Task: estimate the derived from r2SCAN and from the RPA on formation and cohesion (on r2SCAN's orbitals) result for ZrTiB4 [P6/mmm].
Answer: absolute deviation of the functional's formation energy E_f from the RPA value 0.03 eV/atom